DFT results

r2SCAN shifted to the HSE06 gap gives Rb2Mo(IO3)6 (R-3) a static index of refraction (electronic only) of 2.04, a high-frequency dielectric constant of 4.15, a refractive index n (λ = 589 nm) of 2.12, a long-wavelength birefringence of 0.010, a Δn at 589 nm of 0.025 and a lowest photon energy with direct absorption coefficient α_dir ≥ 1 μm⁻¹ of 2.65 eV.